| Formula | Symmetry | Method | Remark | Result |
|---|---|---|---|---|
| CdSbSe2Cl | C2/m | r2SCAN+rVV10 | - | net magnetic moment per formula unit 0.00 μB |
| HfMoTc2 | Fm-3m, #225 | r²SCAN | - | net magnetic moment 0.00 μB per formula unit |
| CaC4 | Cmcm, #63 | r²SCAN | - | magnetic moment per formula unit 0.00 μB |
| Mg(BF4)3 | P63/m | r2SCAN+rVV10 | - | magnetic moment 1.00 μB/formula unit |
| PtCoNiCu3 | Cm, #8 | MS0 | another spin order may be lower | total spin moment 3.07 μB/formula unit |
| AcRuSn2 | P2_1/m, #11 | r²SCAN | - | magnetic moment 0.00 μB/formula unit |
| PdTlPb | Cmce | r²SCAN | - | net moment 0.00 μB/formula unit |
| LuYO3 | R-3 | r²SCAN | - | magnetic moment per formula unit 0.00 μB |
| MgCoO2 | R-3m, #166 | HSE03 | other calculations of this phase find no net moment | net moment per formula unit 3.0 μB |
| Mg38GeO40 | Cmmm, #65 | HSE06 | - | total spin moment 0.00 μB per formula unit |
| Er2Zn(SeO4)2(TeO3)2 | P-1, #2 | r2SCAN+U | 4f moments left out | net moment per formula unit 0.00 μB |
| NaAg2TaTe4 | P-42m, #111 | r2SCAN+rVV10 | - | total magnetic moment per formula unit 0.00 μB |
| Ba2FeNbO6 | Fm-3m, #225 | LAK | other calculations of this phase find no net moment | total magnetic moment 5.0 μB/formula unit |
| MnFe4 | I4/mmm, #139 | OFR2 | another spin order may be lower | magnetic moment per formula unit 9.64 μB |
| Cu2ZnMo2O8 | P2_1/c, #14 | r²SCAN | - | total magnetic moment 0.00 μB per formula unit |
| CrPd9Ga2 | P4/mmm, #123 | r²SCAN | - | magnetic moment 0.00 μB/formula unit |
| Ca2Au2BiSb | P3m1 | r²SCAN | - | net magnetic moment 0.00 μB/formula unit |
| La2C2Se | C2/c, #15 | HSE06 | - | magnetic moment per formula unit 0.00 μB |
| Co2V2O7 | C2/c, #15 | r²SCAN | other calculations of this phase find no net moment | net magnetic moment 6.00 μB per formula unit |
| CuRhCo12Pd2 | Imm2, #44 | r²SCAN | another spin order may be lower | magnetic moment 23.75 μB/formula unit |
| Sc3SnN2 | P6_3/mmc, #194 | r²SCAN | - | magnetic moment 0.00 μB per formula unit |
| Pt5AlSb | P4/mmm, #123 | r²SCAN | - | net magnetic moment 0.00 μB per formula unit |
| VPdSi | Pnma, #62 | r²SCAN | - | net moment per formula unit 0.00 μB |
| K2SeO3 | P-3 | r²SCAN | - | magnetic moment 0.00 μB/formula unit |